DFT results

Hf2SnTiO8 (Cmm2, no. 35); PBEsol; lowest optical phonon at the zone centre (negative if imaginary) 87.07 cm⁻¹; mean electronic relative permittivity 5.331; long-wavelength refractive index (mean over directions) 2.309
tetragonal ZrO2, +1.5% [100]/[001] shear strain; PBEsol; lowest optical phonon at the zone centre (negative if imaginary) 118.7 cm⁻¹; mean lattice thermal conductivity at 300 K 5.536 W/(m K); lattice thermal conductivity across the c axis at 300 K 6.165 W/(m K); lattice thermal conductivity along the c axis at 300 K 4.276 W/(m K); mean lattice thermal conductivity at 300 K with a single isotope of each element 5.556 W/(m K) [observed: unstrained ZrO2 (P42/nmc): thermal conductivity 2.3 W/(m K) (TZP ceramic); unstrained ZrO2 (tetragonal, P42/nmc): thermal conductivity 2.5 W/(m K) (ceramic, 293 K, Y2O3-stabilised (Y-TZP))]
Nb2MnVPt4 (Cmmm, no. 65); r2SCAN; lowest optical phonon at the zone centre (negative if imaginary) 94.74 cm⁻¹
NbW3Ti2C3 (P3m1, no. 156); PBEsol; lowest optical phonon at the zone centre (negative if imaginary) 58.06 cm⁻¹; resistivity from phonons at 300 K (in the basal plane) 32.15 μΩ cm; resistivity from phonons at 300 K (along c) 29.80 μΩ cm; electron-phonon coupling constant λ 0.357; electrons' mean free path at 300 K 6.561 nm